Formula  Symmetry  Functional  Hull distance [meV atom⁻¹]  E_coh [eV/atom]  Mass per unit volume [g/cc]  Formation enthalpy with spin-orbit coupling [eV/atom]
Sr5Bi2Sb2  Cmce  r2SCAN+rVV10  8  3.44  5.61  -1.159